Computed values

PdAuBi2 [P-3m1], (10-11) surface, Pd termination above Bi by DFT-r2SCAN => work function φ 4.4 eV
K2PbO2 [P-1] by DFT-r2SCAN => theoretical lowest direct bandgap 2.22 eV, theoretical SOC-corrected band gap 2.19 eV
ZrNi4As2 [P42/mnm], (211) surface, Ni termination above NiAs by DFT-r2SCAN => work function φ 4.5 eV
Sr3B2S6 [C2/c], Nd-on-Sr substitution (Nd_Sr), 8f (0.16, 0.49, 0.59) by r2SCAN with HSE06 band edges (remark: further charges may be stable) => ZPL for capture of a valence-band hole (initial charge state 0) 2.47 eV, relaxation energy for hole capture in charge state 0 0.33 eV, average phonon energy ⟨ħω⟩ for hole trapping at a defect of charge 0 40 meV, lower bound on the Huang–Rhys factor S for hole capture in charge state 0 8.4, classical barrier for nonradiative hole capture in charge state 0 3.42 eV, peak emission energy E_em for hole capture at charge 0 (if radiative) 2.14 eV
DyBi2O4I [P4/mmm] by DFT-r2SCAN (remark: without LO-TO splitting) => highest Γ-point phonon frequency 537 cm⁻¹
Np2Au3Al4Si2 [Cmmm] by DFT-r2SCAN => main component V_zz of the EFG tensor at Si 3.04 ×10²¹ V/m²
SbNS [P21/c] by r2SCAN+rVV10 => elastic stiffness C11 9.1 GPa, elastic stiffness C12 1.2 GPa, elastic stiffness C13 2.3 GPa, elastic stiffness C22 16.4 GPa, elastic stiffness C23 13.8 GPa, elastic stiffness C33 28.9 GPa
amorphous Si81H19 (2.066 g/cm3) by r2SCAN+rVV10 (remark: a learned potential made the glass) => Young's modulus (Y) 84.796 GPa, average atomic coordination 3.986, mean bond length 2.357 Å, ΔE_f 0.231 eV/atom, pressure P -0.075 GPa
Ag2MgTeS4 [Imma] by DFT-r2SCAN (remark: metallic, and in good metals electrons carry most of the heat) => bulk/shear modulus ratio 2.89, longitudinal speed of sound 4.56 km/s, shear wave velocity 2.22 km/s, v_m 2.49 km/s, Debye temperature T_D 275 K, minimum lattice thermal conductivity 0.68 W/m·K
TaNbAs2Se2 [C2/c] by DFT-HSE06 => theoretical VBM–CBM gap 0.0 eV
Sn3As2S6 [P-3] by r2SCAN+SOC (remark: The undoped crystal's own electrons and holes change the coefficient by 10 μV/K or more up to 10¹⁸ per cm³ at 600 K and up to 10¹⁹ at 900 K, and the second set's often at heavier doping and lower temperature too. Those values hang on the gap, and on giving electrons and holes the same relaxation time. r2SCAN usually makes a gap too narrow. HSE06 gives these bands a gap of 0.76 eV) => intrinsic σ/τ along the a axis at room temperature 0.00030 ×10¹⁸ per Ω m s, intrinsic σ/τ along the a axis at 600 K 0.089 ×10¹⁸ per Ω m s, intrinsic σ/τ along the a axis at 900 K 0.70 ×10¹⁸ per Ω m s, undoped electrical conductivity over relaxation time along the c axis at room temperature 0.00027 ×10¹⁸ per Ω m s, undoped electrical conductivity over relaxation time along the c axis at 600 K 0.080 ×10¹⁸ per Ω m s, undoped electrical conductivity over relaxation time along the c axis at 900 K 0.65 ×10¹⁸ per Ω m s
SnGeSi2O8 [P-4], neutral missing Si atom (V_Si), calculated in a cell of 48 atoms by DFT-r2SCAN => total magnetic moment per cell 4 μB, maximum spin magnetic moment on a single atom 0.948 μB
Rh8Pt [I4/mmm] by DFT-r2SCAN => average volume per atom 14 Å³/atom
Nb3Al2C [P4132] by DFT-r2SCAN => Nb-projected mean phonon frequency 195 cm⁻¹, Al-projected mean phonon frequency 291 cm⁻¹, C-projected mean phonon frequency 570 cm⁻¹
Ga2Se2Te [R-3m], +1% biaxial strain in the (0001) plane, other dimensions held by DFT (LDA) (remark: without LO-TO splitting) => highest Γ-point phonon frequency 225 cm⁻¹
Ag2WS4 [P-42m] by r2SCAN+rVV10 => root-mean-square displacement of silver along the c axis at 298 K 0.211 Å, √⟨u_⊥c²⟩ of Ag at 298 K 0.165 Å, root-mean-square displacement of tungsten along the c axis at 298 K 0.134 Å, √⟨u_⊥c²⟩ of W at 298 K 0.103 Å, root-mean-square displacement of sulfur along the c axis at 298 K 0.158 Å, √⟨u_⊥c²⟩ of S at 298 K 0.139 Å